Computed values

With HSE06, we obtain for a (10-17) slab of CrBr3 (chromium bromide) (No. 148) (Br-terminated, with Br, Br, Cr, Br and Cr beneath, from the bulk band edges) a surface ionization energy of 7.83 eV. Calculations on nitrogen replacing oxygen in BaIn2O4 (barium indium oxide) (No. 14) (4e site (0.46, 0.6, 0.19)) with r2SCAN with HSE06 band edges yield a zero phonon line (hole capture at charge -1) of 1.60 eV and a classical barrier to nonradiative capture (hole capture at charge -1) of 0.13 eV. Calculations on chlorine replacing oxygen in NaPO3NH3 (No. 173) (reservoirs: phases into which the host would decompose) with r2SCAN with HSE06 band edges yield a formation energy with Fermi level at valence band top (charge +1) of -1.21 eV, a formation energy with Fermi level at valence band top (charge 0) of 3.69 eV and a formation energy with Fermi level at valence band top (charge -1) of 7.88 eV. Calculations on CdAs2(110) covered by AlSb(110) with r2SCAN+rVV10 with HSE06 band edges yield a valence offset (film less substrate) of -0.34 eV and a conduction offset (film less substrate) of 0.31 eV. Calculations on the Ag(111)–LaOBr(001) interface with r2SCAN+rVV10 with HSE06 band edges yield an electron barrier of 1.32 eV. Calculations on BiCdIrO6 (P-31c) with r2SCAN yield an energy above hull of 36 meV/atom, a cohesive energy of 4.03 eV/atom, a density of 8.53 g/cm³ and a formation energy with spin-orbit coupling of -0.926 eV/atom. With rVV10, we obtain for C10H12P2O4 (No. 2) (external pressure of 0.5 GPa) a volume of 10.1 Å³/atom. Calculations on C12H6Se6 (No. 15) with vdW-DF3-opt1 yield a mean electron effective mass of 2.45 m_e. With vdW-DF-cx, we obtain for Ti2MoAlN2 (Imm2) a volume of 11.9 Å³/atom. Calculations on KAg3Br6 (Cmmm) with r2SCAN+rVV10 yield a plasma frequency of 1.55 eV, a rms Fermi velocity of 2.94 ×10⁵ m/s, a resistivity times mean free path of 65.5 ×10⁻¹⁶ Ω m², a lowest plasma frequency of 0.87 eV, a highest plasma frequency of 2.08 eV and a resistivity times mean free path along best axis of 35.6 ×10⁻¹⁶ Ω m². Calculations on Ca2Ni3CuGa4 (P-4m2) with r2SCAN yield a bulk modulus of 94 GPa. With PBEsol, we obtain for L21 ScCu2In (remark: without LO-TO splitting) a highest zone-center phonon frequency of 237 cm-1.